Calculated properties

| compound | space group | case | functional | remark | result |
|---|---|---|---|---|---|
| K3TeF7 | Cm | - | r²SCAN + SOC | - | VB spin splitting 0.00 meV; conduction-band spin splitting 36 meV; conduction-band spin-splitting coefficient α 0.18 eV Å |
| SrPb2NpO6 | R3 | - | r2SCAN | - | μ0M 0.070 T |
| Fe10O11 | P-1 | - | r²SCAN+U | - | maximum local spin magnetic moment μ_spin within a sphere 3.93 μB |
| YMgCu2 | Amm2 | - | r2SCAN | - | imaginary part of the dielectric constant due to interband transitions at 3 eV 9.2; imaginary part of the dielectric constant due to interband transitions at 5 eV 5.0 |
| Sr2PbSb2 | Cmc21 | - | vdW-DF-cx | doubtful | me* 0.36 m0 |
| Au2P7 | C2/m | - | r2SCAN | - | DOS effective mass md* of the conduction band 2.1 m0; Nc at 300 K 7.9e+19 cm⁻³; CB1–CB2 separation 0.05 eV; hole mass 0.44 m0; valence band DOS mass 0.50 m0; valence band effective density of states Nv at 300 K 8.8e+18 cm⁻³ |
| Zr6CoSn2 | P-62m | - | r2SCAN | - | intraband plasma frequency 3.78 eV; Fermi-surface rms average of vF 3.62 ×10⁵ m/s; resistivity–mean free path product (ρλ) 13.2 ×10⁻¹⁶ Ω m²; lowest Drude plasma frequency 2.06 eV; largest principal value of ωp 5.86 eV; resistivity × MFP along the best axis 5.80 ×10⁻¹⁶ Ω m² |
| SrCaIr2Fe2Sn4 | C222 | - | HSE06 | not the ground state | theoretical bandgap 0.00 eV |
| HfO2 (hafnium(IV) oxide) | Pca21 | F–vacancy complex (F_O–Vac_Hf) | HSE06 | the host may rearrange around F_O–v_Hf(0); F_O–v_Hf can rearrange into a lower defect | acceptor ionization energy (0/-) 1.72 eV; acceptor level (0/-) below Ec 4.37 eV |
| Nb3SiN | Cmcm | - | r2SCAN | - | modulus of rigidity (G) 124 GPa; E-modulus 317 GPa; Poisson's ratio ν 0.28; ρ 7.56 g/cm³; bulk modulus 238 GPa; universal anisotropy index (5G_V/GR + KV/KR − 6) 0.23 |
| TiF4 (titanium(IV) fluoride) | P-1 | - | r²SCAN+rVV10 | - | me* 27.00 m0 |
| InGaAlAs3 | I4mm | - | r2SCAN | - | ΔHf -0.17 eV/atom |